First-principles data

We ran r2SCAN+rVV10 on NaMgBr3 (space group R-3) and found that its unit cell volume (hexagonal axes) is 802.5 Å³ and its number of formula units Z is 6.

When TiCu2Ga (space group Fm-3m) is calculated with PBEsol+SOC, the unit cell volume is 209.6 Å³, the number of formula units Z is 4 and the volume per atom is 13.10 Å³.

We ran TPSS on Ba2AsTaO6 (space group Fm-3m) and found that its unit-cell volume (40 atoms) is 574.9 Å³.

When V3CrFe10 (space group Amm2) is calculated with DFT (r2SCAN) (remark: doubtful), the volume of the conventional unit cell is 333.0 Å³ and the number of formula units Z is 2.

We ran DFT (r2SCAN) on ordered Cd0.5Zn0.5Se (space group Pmc2_1) and found that its unit-cell volume is 205.4 Å³, its number of atoms in the cell is 8 and its volume per atom is 25.68 Å³.

We ran hybrid DFT (HSE06) on MnPtO4 (space group I41md) and found that its unit cell volume is 237.8 Å³ and its number of atoms in the cell is 24.

We ran DFT (PBEsol) on B2 IrGa and found that its conventional cell volume (2 atoms) is 27.51 Å³.

We ran MACE-MPA-0 (machine-learned potential) on LiScAuAl (space group F-43m) and found that its unit cell volume is 268.8 Å³, its number of formula units Z is 4 and its volume per atom is 16.80 Å³.

We ran DFT (PBE) on Sc3In2N5 (space group I4/mmm) and found that its unit cell volume is 242.4 Å³ and its number of atoms in the cell is 20.

When CaRh2As2 (space group I4/mmm) is calculated with DFT (PBEsol), the unit-cell volume (Z = 2) is 175.2 Å³ and the volume per atom is 17.52 Å³.

When Na4MnIn3Se8 (space group R-3m) is calculated with DFT (r2SCAN), the volume of the unit cell (hexagonal axes) is 1128 Å³, the number of formula units Z is 3 and the volume per atom is 23.49 Å³.

When Sc4Rh5In (space group P4/mmm) is calculated with MACE-MPA-0 (machine-learned potential), the cell volume is 168.0 Å³, the number of formula units Z is 1 and the volume per atom is 16.80 Å³.

When CaMn4O8 (space group Cm) is calculated with DFT (r2SCAN), the volume of the unit cell (26 atoms) is 283.1 Å³ and the volume per atom is 10.89 Å³.

We ran DFT (PBE) on RbZn4Bi3 (space group R-3m) and found that its volume of the conventional unit cell (hexagonal axes, Z = 3) is 739.0 Å³.

When NaCaNi4As4 (space group P4/nmm) is calculated with r2SCAN+rVV10, the volume of the conventional unit cell (Z = 2) is 319.8 Å³ and the volume per atom is 15.99 Å³.

We ran DFT (r2SCAN) on BaIrO3 (space group Pm-3m) and found that its volume of the conventional unit cell is 65.30 Å³ and its number of formula units Z is 1.